First-principles data

| Crystal | Space group | Method | Result |
|---|---|---|---|
| ScAl3S4F4 | P3m1 | rVV10 | volume of the unit cell 241.9 Å³; number of atoms in the cell 12 |
| MnFe2 | P-3m1 | MEAM (force field) | volume of the unit cell (3 atoms) 35.74 Å³ |
| SnCsClI2 | Pmmm | SevenNet-l3i5 (machine-learned potential) | volume of the unit cell 220.5 Å³; number of formula units Z 1; volume per atom 44.10 Å³ |
| Ta (tantalum) | Fm-3m | EAM (force field) | volume of the unit cell (4 atoms) 70.97 Å³ |
| Ga4AuPtSr2 | Amm2 | r2SCAN | volume of the unit cell 352.5 Å³; number of formula units Z 2; volume per atom 22.03 Å³ |
| HgBaLi2Sb2 | P3m1 | r2SCAN | volume of the unit cell (Z = 1) 162.5 Å³ |
| ZnIrBa2N | P4/mmm | r2SCAN | volume of the unit cell 127.0 Å³; number of formula units Z 1 |
| Ga4PAs2Sb | P3m1 | LDA | volume of the unit cell 183.5 Å³; number of formula units Z 1; volume per atom 22.94 Å³ |
| Mg3ZnTe4 | Cmmm | PET-OMAD-S (machine-learned potential) | volume of the unit cell (16 atoms) 400.6 Å³ |
| Ga3YN4 | Pmm2 | SevenNet-0 (machine-learned potential) | volume of the unit cell (8 atoms) 106.4 Å³; volume per atom 13.30 Å³ |
| GeBiSbS4 | I-4m2 | MACE-MPA-0 (machine-learned potential) | volume of the unit cell (Z = 2) 337.3 Å³; volume per atom 24.10 Å³ |
| TiHf2N2 | Pnma | r2SCAN | volume of the unit cell 259.8 Å³; number of atoms in the cell 20 |
| HfPtS4 | P2/m | rev-vdW-DF2 | volume of the unit cell 121.8 Å³; number of formula units Z 1 |
| CuScGe | P-62m | r2SCAN | volume of the unit cell 144.9 Å³; number of atoms in the cell 9 |
| TeSe | C2 | PBEsol | volume of the unit cell 332.4 Å³; number of atoms in the cell 12 |
| PtTi5 | P2/m | PBEsol | volume of the unit cell 95.55 Å³; number of atoms in the cell 6 |